AlMoSi in P3_212, trigonal / r2SCAN meta-GGA / unit-cell volume (9 atoms): 127.4 Å³ / volume per atom: 14.16 Å³
AgYS2 in R3m, rhombohedral / HSE06 hybrid DFT / unit-cell volume (hexagonal axes): 286.3 Å³ / number of atoms in the cell: 12
MgCNi3 in Pm-3m, cubic / DFT (PBEsol) / unit-cell volume: 53.67 Å³ / number of atoms in the cell: 5
Tc2O3Cl4 in C2/m, monoclinic / r²SCAN+rVV10 / unit-cell volume (18 atoms): 364.1 Å³ / volume per atom: 20.23 Å³
In3RbS5 in P2/m, monoclinic / r²SCAN+rVV10 / unit-cell volume (27 atoms): 662.3 Å³
InTl4Pd3Cs2 in R-3m, rhombohedral / r2SCAN meta-GGA / unit-cell volume (hexagonal axes, Z = 3): 914.7 Å³
Mg2BaSb2 in I4/mmm, tetragonal / DFT (PBEsol) / unit-cell volume (10 atoms): 298.1 Å³
Ta2WTiC4 in Amm2 / PET-OMat-S (machine-learned potential) / unit-cell volume (16 atoms): 177.9 Å³